PBEsol run on IrNi6Au (P4/mmm) finished: cell volume (8 atoms) = 93.57 Å³
SevenNet-l3i5 (machine-learned potential) run on Ca₂Pd₂TeSeO₁₂ (C2, no. 5) finished: conventional cell volume (Z = 2) = 477.6 Å³
PBEsol run on GaB₂N₂P (P3m1, no. 156) finished: volume of the conventional unit cell (6 atoms) = 58.06 Å³
r²SCAN run on cerium monosilicide (Pnma, no. 62) finished: unit cell volume (Z = 4) = 195.6 Å³
r2SCAN+rVV10 run on alpha-yttrium disilicate finished: unit-cell volume = 534.2 Å³, number of formula units Z = 4, volume per atom = 12.14 Å³
HSE06 run on wurtzite beryllium selenide finished: unit cell volume = 68.36 Å³, number of formula units Z = 2, volume per atom = 17.09 Å³
r²SCAN run on NbSiSb (P4/nmm, no. 129) finished: cell volume V (6 atoms) = 109.7 Å³
LDA run on Ca₂AgBiSe₄ (P2/m, no. 10) finished: unit cell volume = 193.1 Å³, number of formula units Z = 1, volume per atom = 24.14 Å³
r²SCAN run on tungsten ditelluride (Pnma, no. 62) finished: unit-cell volume (12 atoms) = 334.3 Å³
PBEsol run on TiMnSb (Pnma) finished: unit cell volume = 198.7 Å³, number of formula units Z = 4
r2SCAN+rVV10 run on PbAlF₅ (C2/m, no. 12) finished: volume of the unit cell = 169.4 Å³, number of formula units Z = 2, volume per atom = 12.10 Å³
r²SCAN run on Ac₂CuO₄ (Pbcm, no. 57) finished: unit-cell volume = 426.4 Å³, number of formula units Z = 4
PET-OMAD-S (machine-learned potential) run on LaCu₂SiAs (I4mm, no. 107) finished: cell volume (Z = 2) = 171.9 Å³
HSE06 run on Zr₂TiSiO₈ (Pm, no. 6) finished: unit cell volume = 144.1 Å³, number of atoms in the cell = 12
r²SCAN run on Ti₂CO (I4₁/amd, no. 141) finished: cell volume V (Z = 4) = 159.4 Å³
PBEsol run on Ti₂RuAl (Immm, no. 71) finished: unit cell volume (8 atoms) = 119.3 Å³
LDA run on tellurium-I finished: volume of the conventional unit cell (3 atoms) = 95.40 Å³
revPBE run on body-centered cubic potassium finished: unit cell volume (2 atoms) = 158.2 Å³, volume per atom = 79.12 Å³
r²SCAN run on EuSi₆ON₈ (Imm2, no. 44) finished: unit-cell volume = 380.5 Å³, number of atoms in the cell = 32
r²SCAN run on Dy3Fe2Si3 (Cmcm) finished: unit cell volume (Z = 4) = 598.4 Å³
PET-OMAD-S (machine-learned potential) run on Cd₂SnS₃ (P-3m1, no. 164) finished: cell volume = 125.7 Å³, number of formula units Z = 1, volume per atom = 20.95 Å³
PBEsol run on In₄SnC₂Se (P-6m2, no. 187) finished: conventional cell volume = 150.0 Å³, number of atoms in the cell = 8, volume per atom = 18.75 Å³
PBEsol run on Li₄NF (R-3m, no. 166) finished: cell volume (hexagonal axes, Z = 3) = 177.5 Å³
PBEsol run on Sr₃ZrSn₂O₉ (P4/mmm, no. 123) finished: cell volume V = 205.0 Å³, number of atoms in the cell = 15